PBEsol run on K2HOCl (P21/m) finished: unit cell volume = 205.3 Å³, number of formula units Z = 2
r2SCAN run on CdBe2Se3 (Cc) finished: unit cell volume (Z = 4) = 490.9 Å³, volume per atom = 20.45 Å³
MACE-MPA-0 (machine-learned potential) run on YNa2AsO4 (P2/m) finished: unit cell volume = 108.0 Å³, number of atoms in the cell = 8
r²SCAN+rVV10 run on SnLa3O (Pm-3m) finished: unit cell volume (5 atoms) = 127.7 Å³, volume per atom = 25.54 Å³
r2SCAN run on MnMgTe2 (P4/nmm) finished: unit cell volume = 229.4 Å³, number of atoms in the cell = 8
r2SCAN run on Ag2KSbS4 (I-42m) finished: unit cell volume (Z = 2) = 406.1 Å³
MS2 run on BiGaTe2 (R-3m) finished: unit cell volume (hexagonal axes) = 351.2 Å³, number of atoms in the cell = 12, volume per atom = 29.26 Å³
r2SCAN run on Ti2ZnMgO6 (R3) finished: unit cell volume (hexagonal axes) = 308.7 Å³, number of formula units Z = 3